* tetragonal GaLaO<sub>2</sub>S (space group P4mm): r²SCAN unit cell volume (Z = 1) 84.30 Å³
* tetragonal NiCo<sub>3</sub>Si<sub>8</sub> (space group I4/mmm): GGA-PBE unit cell volume (Z = 2) 309.7 Å³
* tetragonal PbNb<sub>2</sub> (space group I4/mmm): vdW-DF3-opt1 unit cell volume 117.2 Å³, number of atoms in the cell 6
* tetragonal MgCaF<sub>4</sub> (space group P4/mmm): PET-MAD-S 1.6 (machine-learned potential) unit cell volume 70.11 Å³, number of atoms in the cell 6
* tetragonal HfBa<sub>2</sub>S<sub>4</sub> (space group I4/mmm): LDA unit cell volume 365.7 Å³, number of formula units Z 2
* hexagonal TlKO<sub>2</sub> (space group P6<sub>3</sub>/mmc): r2SCAN+D3(BJ)-ATM unit cell volume 124.5 Å³, number of formula units Z 2
* hexagonal Nb<sub>2</sub>ZrN<sub>4</sub> (space group P6<sub>3</sub>/mmc): r²SCAN unit cell volume (Z = 2) 153.2 Å³
* orthorhombic HgCd<sub>4</sub>S<sub>4</sub>Te (space group Imm2): WC unit cell volume 536.3 Å³, number of formula units Z 2
* AlIn3SbTe3 (space group Immm): r²SCAN unit cell volume 455.1 Å³, number of formula units Z 2
* rhombohedral TiLa<sub>2</sub>MgO<sub>6</sub> (space group R-3): SCAN unit cell volume (hexagonal axes) 362.4 Å³, number of atoms in the cell 30
* orthorhombic AuAgNa<sub>2</sub>Te<sub>2</sub> (space group Ama2): GGA-PBEsol unit cell volume (Z = 8) 1242 Å³
* orthorhombic ZnHgSSe (space group Pmm2): Stillinger-Weber (force field) unit cell volume 95.71 Å³, number of atoms in the cell 4
* orthorhombic CoScSi<sub>2</sub> (space group Pnma): r²SCAN unit cell volume (16 atoms) 221.1 Å³
* B1 LiCl: PBE+D3(BJ) unit cell volume 129.3 Å³, number of formula units Z 4
* monoclinic NiPd (space group C2/m): GGA-PBEsol unit cell volume 202.1 Å³, number of atoms in the cell 16, volume per atom 12.63 Å³
* trigonal TiNbS<sub>4</sub> (space group P-3m1): PBE+D3(BJ) unit cell volume 108.4 Å³, number of formula units Z 1
* monoclinic V<sub>2</sub>GaAlO<sub>8</sub> (space group Cm): HSE12 unit cell volume (24 atoms) 261.0 Å³
* hexagonal BiIn<sub>2</sub>Ni<sub>3</sub> (space group P6<sub>3</sub>/mmc): r²SCAN unit cell volume (12 atoms) 214.2 Å³
* trigonal Zn<sub>2</sub>Au<sub>2</sub>LuMg (space group P-3m1): PET-OMat-S (machine-learned potential) unit cell volume (6 atoms) 112.6 Å³
* orthorhombic AuPt<sub>3</sub>Th<sub>4</sub> (space group Imm2): r²SCAN unit cell volume 402.9 Å³, number of atoms in the cell 16
* CuPt-ordered GaInSb<sub>2</sub> (space group R3m): GGA-PBEsol unit cell volume (hexagonal axes) 379.2 Å³, number of atoms in the cell 12
* orthorhombic Ru<sub>2</sub>CoTa<sub>3</sub> (space group Cmmm): r²SCAN unit cell volume (24 atoms) 367.2 Å³
* cubic PuFeRa<sub>2</sub>O<sub>6</sub> (space group Fm-3m): r2SCAN+U unit cell volume 600.4 Å³, number of formula units Z 4
* monoclinic GaBe<sub>2</sub>Si<sub>2</sub>N<sub>5</sub> (space group P2<sub>1</sub>): r²SCAN unit cell volume (Z = 2) 178.2 Å³
* trigonal GaInS<sub>2</sub> (space group P3m1): MACE-MPA-0+D3(BJ) (machine-learned potential) unit cell volume (8 atoms) 193.7 Å³
* TaNiCu4 (space group F-43m): MS1 unit cell volume (24 atoms) 290.2 Å³, volume per atom 12.09 Å³
* monoclinic SnHgCu<sub>2</sub>SeS<sub>2</sub>Te (space group Cm): r²SCAN unit cell volume 388.2 Å³, number of formula units Z 2, volume per atom 24.26 Å³
* rhombohedral AlZn<sub>3</sub>Ca<sub>2</sub> (space group R-3m): GGA-PBE unit cell volume (hexagonal axes) 1105 Å³, number of formula units Z 9
* hexagonal ScKO<sub>2</sub> (space group P6<sub>3</sub>/mmc): GGA-PBEsol unit cell volume (8 atoms) 107.8 Å³, volume per atom 13.48 Å³
* Lu2C3N6 (space group R-3c): GGA-PBEsol unit cell volume (hexagonal axes, Z = 6) 994.7 Å³
* tetragonal AlRh<sub>3</sub> (space group I4/mmm): GGA-PBEsol unit cell volume 108.0 Å³, number of formula units Z 2
* RhPdZn6 (space group Fmmm): r²SCAN unit cell volume 444.2 Å³, number of formula units Z 4